Y2Ag2Al3 (No. 12) was studied in r2SCAN meta-GGA, where its states at the Fermi level equals 0.38 per eV per atom.
Within r2SCAN meta-GGA, Y3MgAgAu2Cd2 (No. 38) is found to have a states at the Fermi level of 0.72 per eV per atom.
Within r2SCAN+rVV10, Ba4GaBi4 (No. 137) is found to have a states at the Fermi level of 0.52 per eV per atom.
Within r2SCAN meta-GGA, C15 NaPt2 is found to have a states at the Fermi level of 0.35 per eV per atom.
Ti2Ta2Mo3 (No. 12) was studied in r2SCAN meta-GGA, where its states at the Fermi level equals 1.05 per eV per atom.
PuPO (No. 63) was studied in r2SCAN meta-GGA, where its states at the Fermi level equals 0.74 per eV per atom.
Within r2SCAN meta-GGA, SrAu2Sn2 (No. 139) is found to have a states at the Fermi level of 0.33 per eV per atom.
CaZrBi (I4/mmm) was studied in r2SCAN+rVV10, where its states at the Fermi level equals 0.76 per eV per atom.
Sc2VC3 (Pbam) was studied in r2SCAN meta-GGA, where its states at the Fermi level equals 0.40 per eV per atom.
ZrFe4Ag (No. 216) was studied in r2SCAN meta-GGA, where its states at the Fermi level equals 0.30 per eV per atom.
Sc3N2S (No. 164) was studied in r2SCAN meta-GGA, where its states at the Fermi level equals 0.20 per eV per atom.
Within r2SCAN meta-GGA, Sc2Rh3Si (No. 194) is found to have a states at the Fermi level of 0.50 per eV per atom.